DFT results

anatase titania (I4₁/amd), substitutional barium on the titanium site
functional: DD-RSH-CAM
(−/0) thermodynamic transition level above the valence band edge: 2.79 eV
(−/0) thermodynamic transition level below the conduction band edge: 1.85 eV
(2−/−) thermodynamic transition level above the valence band edge: 2.80 eV
(2−/−) thermodynamic transition level below the conduction band edge: 1.84 eV

C₁₀H₈Cl₂N₂OPb (C2)
functional: r²SCAN+rVV10 shifted to the HSE06 gap
long-wavelength limit of the optical refractive index n∞: 1.95
electronic dielectric constant: 3.82
refractive index at 589 nm: 2.08
long-wavelength Δn: 0.366
birefringence at 589 nm: 0.513
Abbe value: 7.9

CuLaTe₂ (P2/m)
functional: r²SCAN+rVV10
mass density: 6.28 g/cc
energy above the convex hull of competing phases: 100 meV/atom
crystal binding energy relative to isolated atoms: 4.45 eV atom⁻¹

cobalt aluminum oxide (P3m1)
functional: r²SCAN+U
nearest-neighbour bond length d(Al–O): 1.81 Å
nearest-neighbour bond length d(Co–O): 1.93 Å

V₂La₃N₆ (I4/mmm)
functional: r2SCAN
imaginary part of the interband dielectric function at 0.5 eV: 1.9
imaginary part of the interband dielectric function at 0.75 eV: 4.0
imaginary part of the interband dielectric function at 1 eV: 3.0
imaginary part of the interband dielectric function at 1.25 eV: 2.3
imaginary part of the interband dielectric function at 1.5 eV: 4.3
imaginary part of the interband dielectric function at 2 eV: 8.1

melt-quenched amorphous Ti₁₅.₂Ta₇.₉Nb₂.₂Te₆.₃O₆₈.₄
functional: r²SCAN+rVV10
remark: a learned potential made the glass
harmonic phonon specific heat at 100 K: 0.177 J/g·K
harmonic phonon specific heat at 150 K: 0.267 J/g·K
harmonic phonon specific heat at 200 K: 0.338 J/g·K
harmonic phonon specific heat at 250 K: 0.392 J/g·K
harmonic phonon specific heat at 300 K: 0.432 J/g·K
harmonic phonon specific heat at 400 K: 0.484 J/g·K

ScNa₃Sb₂Se₆ (C2/m)
functional: r²SCAN+rVV10
nearest-neighbour bond length d(Sc–Se): 2.74 Å
nearest-neighbour bond length d(Sb–Se): 2.86 Å
nearest-neighbour bond length d(Na–Se): 2.96 Å

TaGaSrO₅ (C2/c), gallium vacancy
functional: r²SCAN with HSE06 band edges
remark: further charges may be stable
ZPL (e⁻ capture at q = +1): 3.41 eV
relaxation energy for electron capture in charge state +1: 1.47 eV
average phonon energy ⟨ħω⟩ for electron trapping at a defect of charge +1: 78 meV
classical barrier for electron capture by multiphonon emission at a center of charge +1: 0.64 eV
PL band maximum ħω_max for radiative capture of a CBM electron in charge state +1: 1.94 eV
luminescence band width at 300 K for capture of an electron by the defect with charge +1: 0.84 eV

WHoB₄ (Pbam), for T = 300 K
functional: r2SCAN
cubic anharmonic force as a percentage of the harmonic force at classical thermal displacements: 11
4ph percentage of the scattering rate of heat-carrying modes: 3
percentage contribution of tunneling to thermal conductivity: 1

Nb₄Ag₂O₁₁ (R3c)
functional: r2SCAN
electronic dielectric constant: 6.09
ionic dielectric constant: 58.4
refr. index: 2.47
birefringence: 0.023
normal-incidence reflectivity from ε∞: 0.179
clamped-ion polarisability: 31.1 Å³ per formula unit

amorphous Ga2O3, F on O's site, mean over sites
functional: HSE06
remark: this method missed its lab check; a learned potential made the glass; only 3 of 6 sites gave a value
vertical charge transition level above the VBM, charge -1 to 0: 1.55 eV
vertical transition level (-1 → 0), depth below the conduction band minimum: 2.24 eV

LaScW2C3 (Cm)
functional: r2SCAN
bulk modulus: 158 GPa

wolframite-type scandium tantalate (P2/c), under uniaxial strain of +2% in the [100] direction, other dimensions fixed
functional: r2SCAN
lowest zone-center optical phonon frequency (negative if imaginary): 111.8 1/cm
average ε∞: 4.662
static refractive index n(0) averaged over directions: 2.159

CoNi2ZnN (P4/mmm)
functional: r2SCAN
remark: metallic, and in good metals electrons carry most of the heat
electronic contribution to the thermal conductivity (WF law, PBEsol, 300 K): 16 W/m·K
B/G ratio: 2.28
longitudinal sound velocity: 6.38 km/s
S-wave velocity VS: 3.36 km/s
mean sound speed: 3.75 km/s
θ_Debye: 512 K
minimum lattice thermal conductivity: 1.5 W/m·K

Ca₃SeS₂ (P3̄m1), substitutional nitrogen on the sulfur site
functional: r²SCAN with HSE06 band edges
ZPL (e⁻ capture at q = 0): 2.08 eV
relaxation energy for electron capture in charge state 0: 0.83 eV
average phonon energy ⟨ħω⟩ for electron trapping at a defect of charge 0: 28 meV
S (Huang–Rhys, lower bound) for e⁻ capture at q = 0: 29.9
PL band maximum ħω_max for radiative capture of a CBM electron in charge state 0: 1.25 eV

AgSr₂Si₃ (Fddd)
functional: r2SCAN
E_form: -0.5 eV atom⁻¹